C6H15ClN2O [No. 4] by r2SCAN+rVV10 → bulk over shear modulus 2.03, longitudinal sound speed 4.23 km/s, transverse sound speed 2.31 km/s, mean sound speed 2.57 km/s, Debye temperature 372 K, minimum lattice thermal conductivity 1.2 W/(m K)